Computed values

CsAu3Te2 (cesium gold telluride) [P-3m1, trigonal] by PBEsol (remark: without LO-TO splitting) → highest-frequency Γ mode without LO–TO splitting 202 cm-1